DFT results

Li2SbPO6 (R-3) was studied in vdW-DF-C09, where its reciprocal of the direction-averaged inverse hole effective mass equals 2.504 m_e, its Hill shear modulus equals 103.8 GPa, its VRH Young's modulus equals 257.5 GPa, its c11 equals 307.1 GPa and its c12 equals 53.08 GPa.

Within r2SCAN+rVV10, Zr2ZnN (P63/mmc) is found to have a mass per unit volume of 6.73 g cm⁻³, an energy relative to the most stable decomposition products of 119 meV per atom, a cohesive energy E_c of 5.71 eV per atom and a density of states at the Fermi energy of 0.39 per eV per atom.

monoclinic B6Sb5As (Cm) was studied in PET-OMAD-S (machine-learned potential), where its longitudinal wave speed c_L in a polycrystal equals 5.741 km s⁻¹, its shear sound speed (polycrystalline) equals 3.433 km s⁻¹ and its elastic-constant Debye temperature T_D equals 439.3 K.

Within r2SCAN+U, FeGa2F9 (P-3m1) is found to have a volumetric strain ΔV/V_0 due to filling with Li of -6.6 %, an average Li intercalation voltage of 3.19 V, an average binding energy E_b of Li in the voids of the host lattice of 3.19 eV per atom, a lithium atoms accommodated per host formula unit of 1 and an E_hull of the Li-filled phase (that phase excluded from the hull) of 61 meV per atom.